crystal  space group  system  functional  remark  result
F5 Fr2 Mn1  No. 123  -  r2SCAN+U  -  mean Bader charge (Fr) 0.95 e; mean Bader charge (Mn) 2.02 e; mean Bader charge (F) -0.78 e
alpha-Al2O3  R-3c  C on Al's site next to Ge on Al's site  DFT-HSE06  C_Al–Ge_Al(-4) can rearrange into a lower defect; C_Al–Ge_Al(-4) has rearranged away from the named sites; the host may rearrange around C_Al–Ge_Al(-4); C_Al–Ge_Al(-4) may not be converged; C_Al–Ge_Al(-6) has rearranged away from the named sites; some electrons of C_Al–Ge_Al(-6) may be the host's own; C_Al–Ge_Al(-6) may not be converged  transition level above valence band (-4/-6) 7.54 eV; transition level below conduction band (-4/-6) 0.56 eV
Er2 Ge2 Mg1  No. 127  -  DFT-r2SCAN  -  plasma energy 2.8 eV; root mean square Fermi speed 0.53 ×10⁶ m/s; states of both spins at Fermi level 0.23 per eV per atom; electron phonon coupling lambda 0.20; transport electron phonon coupling 0.22; phonon energy below which half of the transport coupling lies 16 meV
Ga4 Mg1 O7  No. 15  F-on-O substitution, at (0.1, 0.24, 0.61), Wyckoff 8f, defect E_form minimized over allowed chemical potentials  r2SCAN with HSE06 band edges  -  formation energy with Fermi level at valence band top (charge +1) -2.48 eV; formation energy with Fermi level at valence band top (charge -1) 5.68 eV
Cu5 Pt6 Si1  No. 65  -  DFT-r2SCAN  -  field gradient Vzz (Si) 1.21 ×10²¹ V/m²; field gradient's asymmetry (Si) 0.70
Ba3 O1 Sn1  No. 74  (101) facet, terminated by a half-occupied layer of Ba, with Ba2O2 beneath  r2SCAN+rVV10  -  work function 2.32 eV
Ga1 Pt2 Zr1  No. 63  -  DFT-r2SCAN  -  quadrupole coupling size (Ga) 12.4 MHz; highest NQR line (Ga) 6.96 MHz
C4 Mn1 Sc3  No. 71  (112) facet  DFT-r2SCAN  -  surface energy 1.71 J/m2
Ge1 Sn3 W2  No. 8  -  DFT-r2SCAN  -  shortest distance from Ge to its first shell of neighbours 2.728 Å; longest distance from Ge to its first shell of neighbours 2.992 Å
B2 O6 Pu1 Sr1  No. 148  -  DFT-r2SCAN  -  magnetisation 0.35 T
Ba2 Ga3 Ge5  No. 115  -  DFT-r2SCAN  -  mean Bader charge (Ba) 1.27 e; mean Bader charge (Ga) -0.17 e; mean Bader charge (Ge) -0.40 e
FePtPdNi  I-4m2  -  DFT-PBEsol  -  bulk modulus 224 GPa
TiAsTe  Immm  -  r2SCAN+SOC  The undoped crystal's own electrons and holes change the coefficient by 10 μV/K or more up to 10²¹ per cm³ at 300 K, up to 10²¹ at 600 K and up to 10²¹ at 900 K, and the second set's often at heavier doping and lower temperature too. Those values, of which some even have their sign reversed, hang on the overlap, and on giving electrons and holes the same relaxation time. r2SCAN can close a real gap. HSE06 gives these bands no gap  undoped Seebeck coefficient (300 K) 11 μV/K; undoped Seebeck coefficient (600 K) -6 μV/K; undoped Seebeck coefficient (900 K) -22 μV/K
HfZrO4  Pc  F on O's site next to a vacancy of O, an ordered alloy  DFT-HSE06  shallow levels aren't counted  highest stable charge 3 e; lowest stable charge -3 e
MnCrN2  P63/mmc  -  DFT-r2SCAN  -  states at the Fermi level 0.24 per eV per atom
Bi2 O1 Sc4  No. 139  -  r2SCAN+rVV10  -  formation energy -1.39 eV/atom